Ba2MgSbAs [Cmc21] by r2SCAN+rVV10 and r2SCAN -> longitudinal piezoelectric e constant maximised over direction 0.73 C/m2, longitudinal d_max 42.0 pC/N, highest shear-mode piezoelectric charge coefficient 56.8 pC/N, magnitude of dh 10.4 pC/N, longitudinal g_max 229 mV m/N, maximum thickness-mode electromechanical coupling coefficient k_t² 9.2 %
Ca2PdAl3 [P6_3/mmc] by r2SCAN meta-GGA -> Fermi-level DOS projected onto Ca 3d orbitals (per eV per Ca atom) 0.29, Fermi-level DOS projected onto Pd 4d orbitals (per eV per Pd atom) 0.15, Fermi-level DOS projected onto Al 3p orbitals (per eV per Al atom) 0.38
NaTlBr2 [R-3m] by r2SCAN+rVV10 shifted to the HSE06 gap -> absorption threshold for vertical transitions at α = 1 μm⁻¹ 3.97 eV, calculated onset energy in excess of the band gap Eg 0.44 eV, absorption threshold for vertical transitions at α = 10 μm⁻¹ 4.53 eV, direct absorption coefficient at 589 nm 0.00 per μm, η_max of an ideal 0.5 μm thick solar cell (direct transitions only) 0.1 %
monoclinic HfO2, (Ca_{Hf}–Sc_{Hf}) defect complex by HSE06 hybrid DFT -> spin magnetic moment in the -3 charge state 0 Bohr magnetons
TaNbSn [I4mm], (110) surface, 12.4 Å film by DFT (PBEsol) -> surface energy 1.81 J/m2
YInSe3 [P3m1] by r2SCAN+rVV10 -> CBM effective mass 0.20 mₑ
Tl2SI6 [Fm-3m] by r2SCAN+rVV10 -> E(VB) − E(VB−1) 0.00 eV
IrP2 [Pbca] by r2SCAN meta-GGA -> shear modulus μ 146 GPa, E 355 GPa
LaRh2As2 [P4/nmm] by r2SCAN meta-GGA -> net spin moment 0.00 μB per atom
RbRuS2 [C2/c], at 4.5 GPa by r2SCAN meta-GGA (remark: doubtful: the average over energy may be far from the value at the Fermi level itself, and can even change the other way) -> N(E) within ~0.2 eV of EF 0.556 states/eV per atom
Cu2CdSnTe3S (010) [Cm], terminated by half a layer of Te over Cu by r2SCAN+rVV10 -> surface energy 0.57 J/m2
Sr3CuNb2O9 [C2/m] by r2SCAN meta-GGA -> net spin moment 0.00 μB per atom
Bi2SbSe4 [C2/m] by r2SCAN+rVV10 -> cell volume per atom 30.1 A^3/atom
Cd3SeS2 [Fdd2] by r2SCAN+rVV10 and r2SCAN -> Fröhlich α (electrons) 0.470, binding energy of the electron polaron 15 meV, polaron-renormalized electron effective mass 0.14 mₑ, αh 1.17, binding energy E_pol of a hole polaron 39 meV, mean longitudinal optical phonon energy 33 meV
Ga3B2NP4 (11-20) [R3m], 6.9 Å film by optPBE-vdW -> calculated Eg^dir 1.158 eV
Tl3AsO4 [P6_3] by r2SCAN meta-GGA (remark: signs depend on the cell's orientation) -> electrooptic constant r33 8.50 pm/V, electrooptic constant r51 -1.52 pm/V, electrooptic constant r41 -0.30 pm/V, electrooptic constant r13 -0.23 pm/V
Fe3Se3S [R-3m] by SCAN (remark: doubtful: it includes the strain energy of another functional's geometry) -> E_f -0.25 eV atom⁻¹
Be3Cd3S5Se [P3m1] by PET-OMAD-S (machine-learned potential) -> softest optical mode frequency at q = 0 (negative if unstable) 27.86 cm-1, average lattice thermal conductivity at 300 K 5.189 W/m-K, κL perpendicular to c at 300 K 6.503 W/m-K, lattice thermal conductivity in the c direction at 300 K 2.562 W/m-K, isotropic average of the lattice thermal conductivity tensor at 300 K in the absence of isotopic disorder 5.398 W/m-K
Ba3La4Se9 [R3] by r2SCAN+D3(BJ)-ATM (remark: doubtful: it includes the strain energy of another functional's geometry) -> E_f -2.28 eV atom⁻¹
ordered Mg0.2Zn0.8O [I4/m] by DFT (PBEsol) -> E_f -1.64 eV atom⁻¹
Y2MgMnO6 [P2_1/c] by r2SCAN+U -> electric field gradient Vzz at Mn 1.20 ×10²¹ V/m², EFG asymmetry parameter η at the Mn site 0.34, Mn quadrupolar coupling constant CQ (absolute value) 9.55 MHz, position of the highest-frequency peak in the manganese NQR spectrum 2.80 MHz
MgVRuIr [F-43m] by r2SCAN meta-GGA -> elastic stiffness C11 398 GPa, elastic stiffness C12 141 GPa, elastic stiffness C44 113 GPa
CaMnSnBr6 [P-31c] by r2SCAN+U+rVV10 -> CBM effective mass 0.74 mₑ
B5N4Sb [Imm2] by r2SCAN meta-GGA (remark: doubtful: two programs disagree under PBEsol) -> length of lattice vector a 2.638 Å